[r2SCAN+rVV10] cubic SrF2(111) deposited on monolayer WS2 (remark: this method missed its lab check): optical dielectric constant of the film along the surface normal = 2.18
[r2SCAN+rVV10] trigonal Mg(OH)2(0001) deposited on fcc Rh(111) (remark: this method missed its lab check): optical dielectric constant of the film along the surface normal = 2.55
[r2SCAN+rVV10] tetragonal LaOBr(001) deposited on bcc Ta(110) (remark: this method missed its lab check): optical dielectric constant of the film along the surface normal = 4.27
[r2SCAN+rVV10] tetragonal LaOF(001) deposited on fcc Al(100) (remark: this method missed its lab check): optical dielectric constant of the film along the surface normal = 3.15
[r2SCAN+rVV10] C2/m Al2O3(100) on Fm-3m VN(100) (remark: this method missed its lab check): optical dielectric constant of the film along the surface normal = 3.02